Pt<sub>3</sub>NaC (P6/mmm) by PBE -> unit cell volume (10 atoms) 149.6 Å³
Pb<sub>3</sub>O<sub>4</sub> (P4<sub>2</sub>/mbc) by SevenNet-0 (machine-learned potential) -> unit cell volume 553.4 Å³, number of formula units Z 4, volume per atom 19.77 Å³
MgGe<sub>5</sub> (P-62m) by PBEsol -> unit cell volume 110.5 Å³, number of atoms in the cell 6, volume per atom 18.41 Å³
Ga2AsSb (Aem2) by SevenNet-0 (machine-learned potential) -> unit cell volume 853.8 Å³, number of formula units Z 8